Computed values

r2SCAN+U+rVV10 run on Mn(SO₄)₂·2H₂O (P-1) finished: closest H–O contact distance = 0.99 Å, closest S–O contact distance = 1.44 Å, closest Mn–O contact distance = 1.86 Å
r2SCAN+rVV10 run on C₁₅H₁₀ClNO₄S (P-1) finished: closest H–N contact distance = 1.02 Å, closest H–O contact distance = 1.02 Å, closest C–H contact distance = 1.08 Å, closest C–O contact distance = 1.25 Å, nearest-neighbour C–C distance = 1.38 Å, closest O–S contact distance = 1.44 Å
r²SCAN run on SrYAg2 (P4/mmm) finished: closest Y–Ag contact distance = 3.08 Å, closest Sr–Ag contact distance = 3.45 Å
r²SCAN run on In₂Cd₂PdNiLi₂ (P-4m2) finished: closest Li–Cd contact distance = 2.74 Å, closest Li–In contact distance = 2.74 Å, closest Ni–Cd contact distance = 2.74 Å, closest Pd–In contact distance = 2.82 Å
r²SCAN run on intermetallic La₂MgZn₁₆ (R3m) finished: nearest-neighbour Zn–Zn distance = 2.59 Å, closest Mg–Zn contact distance = 2.67 Å, closest La–Zn contact distance = 3.08 Å
r²SCAN run on RbRhP₂O₈ (C2/m) finished: closest P–O contact distance = 1.48 Å, closest Rh–O contact distance = 1.94 Å, closest Rb–O contact distance = 2.93 Å
r²SCAN run on Pt₈SiB₂ (C2/m) finished: closest Pt–B contact distance = 2.17 Å, closest Pt–Si contact distance = 2.33 Å
r2SCAN+rVV10 run on EuSnI₄ (europium tin iodide) (C2/m) finished: closest Sn–I contact distance = 3.18 Å, closest Eu–I contact distance = 3.22 Å